DFT results

According to DFT (r2SCAN), CoPt$_{6}$Cu (#123) has an average Bader charge of Co of 0.81 e, an average Bader charge of Pt of -0.22 e and an average Bader charge of Cu of 0.49 e.

At the r2SCAN+rVV10 level, NaSrP (#189) shows an average Bader charge of Na of 0.77 e, an average Bader charge of Sr of 1.38 e and an average Bader charge of P of -2.15 e.

According to r2SCAN+rVV10, C$_{40}$H$_{24}$N$_{6}$O$_{8}$Zn$_{2}$ (#2) has an average Bader charge of N of -1.31 e, an average Bader charge of H of 0.10 e, an average Bader charge of Zn of 1.36 e, an average Bader charge of C of 0.32 e and an average Bader charge of O of -1.26 e.

At the DFT (r2SCAN) level, Nb$_{4}$W$_{3}$Mo (#47) shows an average Bader charge of Nb of 0.66 e, an average Bader charge of W of -0.71 e and an average Bader charge of Mo of -0.48 e.